Simulation summary

When L21 GdPd2In (-1% biaxial strain in the (001) plane) is calculated with PBEsol+DMFT, the linear specific heat coefficient γ is 5.416 mJ/(mol K²).
When Eu3CrO6 (Cmc21) is calculated with r²SCAN, the distance to the convex hull is 17 meV/atom, the cohesive energy (E_coh) is 5.70 eV/atom, the N(E_F) is 0.98 per eV per atom, the bare Sommerfeld coefficient is 23.1 mJ/(mol K²) and the volumetric mass density is 6.83 g/cm³.
We ran r2SCAN+rVV10 on AuRhTe4 (C2/m) and found that its distance to the convex hull is 24 meV/atom, its cohesive energy (E_coh) is 3.55 eV/atom, its N(E_F) is 0.33 per eV per atom, its bare Sommerfeld coefficient is 4.68 mJ/(mol K²), its volumetric mass density is 8.84 g/cm³ and its energy of formation including the spin-orbit interaction is -0.269 eV/atom.
When Os4FeGa5 (P4/mmm) is calculated with PBEsol+DMFT, the linear specific heat coefficient γ is 35.64 mJ/(mol K²).
We ran PBEsol+DMFT on Ti2InN (P63/mmc) (+1.5% biaxial strain in the (0001) plane) and found that its linear specific heat coefficient γ is 8.596 mJ/(mol K²).
We ran r²SCAN on YScPdZn (F-43m) and found that its distance to the convex hull is 55 meV/atom, its cohesive energy (E_coh) is 4.04 eV/atom, its N(E_F) is 0.56 per eV per atom, its bare Sommerfeld coefficient is 5.24 mJ/(mol K²) and its volumetric mass density is 6.30 g/cm³.
We ran r2SCAN+rVV10 on NaAg4Br6 (Amm2) and found that its distance to the convex hull is 20 meV/atom, its cohesive energy (E_coh) is 2.71 eV/atom, its N(E_F) is 0.43 per eV per atom, its bare Sommerfeld coefficient is 11.1 mJ/(mol K²) and its volumetric mass density is 5.64 g/cm³.
We ran r²SCAN on MoPt2Ge2Si (Pmc21) and found that its distance to the convex hull is 12 meV/atom, its cohesive energy (E_coh) is 5.36 eV/atom, its N(E_F) is 0.21 per eV per atom, its bare Sommerfeld coefficient is 2.94 mJ/(mol K²), its volumetric mass density is 11.74 g/cm³ and its energy of formation including the spin-orbit interaction is -0.438 eV/atom.
We ran PBEsol+DMFT on BaMoN2 (P4/nmm) and found that its linear specific heat coefficient γ is 14.056 mJ/(mol K²).
When ThCr2Si2-type LaCo2P2 (at 6 GPa) is calculated with PBEsol+DMFT, the linear specific heat coefficient γ is 27.935 mJ/(mol K²). In the lab, LaCo2P2 (I4/mmm) at ambient pressure shows a Sommerfeld coefficient of 19 mJ/(mol K²) (single crystal, C/T vs T^2 plot).
When Mg5Au2Ge (Pbam) is calculated with r²SCAN, the distance to the convex hull is 77 meV/atom, the cohesive energy (E_coh) is 2.81 eV/atom, the N(E_F) is 0.28 per eV per atom, the bare Sommerfeld coefficient is 5.28 mJ/(mol K²), the volumetric mass density is 6.32 g/cm³ and the energy of formation including the spin-orbit interaction is -0.408 eV/atom.
When K3Cu2CoF9 (P4/mmm) is calculated with r2SCAN+U, the distance to the convex hull is 18 meV/atom, the N(E_F) is 0.15 per eV per atom, the bare Sommerfeld coefficient is 5.4 mJ/(mol K²) and the volumetric mass density is 4.02 g/cm³.
When cobalt monogermanide (CoGe) (Pnma) is calculated with PBEsol+DMFT, the linear specific heat coefficient γ is 5.416 mJ/(mol K²).
We ran PBEsol+DMFT on TiBi (Pm-3m) and found that its linear specific heat coefficient γ is 10.262 mJ/(mol K²).
When Ca3Hg2 (P4/mbm) is calculated with r²SCAN, the distance to the convex hull is 0.0 meV/atom, the cohesive energy (E_coh) is 1.95 eV/atom, the N(E_F) is 0.72 per eV per atom, the bare Sommerfeld coefficient is 8.55 mJ/(mol K²), the volumetric mass density is 5.74 g/cm³ and the energy of formation including the spin-orbit interaction is -0.571 eV/atom. Experimentally, it has a formation enthalpy of -239 kJ/mol (298 K, Knudsen effusion mass spectrometry).
When Sc3AsS2 (P-3m1) is calculated with r²SCAN, the distance to the convex hull is 13 meV/atom, the cohesive energy (E_coh) is 5.42 eV/atom, the N(E_F) is 0.45 per eV per atom, the bare Sommerfeld coefficient is 6.36 mJ/(mol K²) and the volumetric mass density is 4.07 g/cm³.
We ran r2SCAN+rVV10 on glassy Si0.58Al0.15B0.14Sr0.13O0.936N0.526 (remark: a learned potential made the glass) and found that its lattice vibrational entropy at 300 K is 1.65 k_B per atom and its vibrational zero-point energy is 103 meV/atom.
We ran r²SCAN on Sc2HfNbN4 (P2/m) and found that its distance to the convex hull is 76 meV/atom, its cohesive energy (E_coh) is 6.92 eV/atom, its N(E_F) is 0.32 per eV per atom, its bare Sommerfeld coefficient is 6.08 mJ/(mol K²), its volumetric mass density is 7.75 g/cm³ and its energy of formation including the spin-orbit interaction is -1.916 eV/atom.
We ran PBEsol+DMFT on a (11-20)-cut slab of V2IrC (about 7 Å thick (on the ordered crystal's own axes), with Ru for the outermost Ir) and found that its linear specific heat coefficient γ is 10.844 mJ/(mol K²).
When CaSc2Au2 (P4/mbm) is calculated with r²SCAN, the distance to the convex hull is 108 meV/atom, the cohesive energy (E_coh) is 4.06 eV/atom, the N(E_F) is 0.83 per eV per atom, the bare Sommerfeld coefficient is 9.80 mJ/(mol K²), the volumetric mass density is 7.78 g/cm³ and the energy of formation including the spin-orbit interaction is -0.696 eV/atom.
When magnesium orthogermanate (Mg2GeO4) (P-3m1) is calculated with r2SCAN, harmonic, at constant volume, the C_v (r2SCAN, harmonic, T = 298 K) is 126.0 J/(mol K).
We ran r²SCAN on Hf4RhN2 (Cmcm) and found that its distance to the convex hull is 26 meV/atom, its cohesive energy (E_coh) is 7.19 eV/atom, its N(E_F) is 0.39 per eV per atom, its bare Sommerfeld coefficient is 6.37 mJ/(mol K²), its volumetric mass density is 13.4 g/cm³ and its energy of formation including the spin-orbit interaction is -1.405 eV/atom.
We ran PBEsol+DMFT on Sc2Co9Ga (P4/mmm) and found that its linear specific heat coefficient γ is 130.4 mJ/(mol K²).
We ran r²SCAN on Al4SnS7 (Pmn21) and found that its heat capacity C_v at 50 K is 62 J/(mol K), its heat capacity C_v at 100 K is 132 J/(mol K), its heat capacity C_v at 200 K is 217 J/(mol K), its heat capacity C_v at 298 K is 254 J/(mol K), its heat capacity C_v at 600 K is 287 J/(mol K) and its heat capacity C_v at 1000 K is 295 J/(mol K).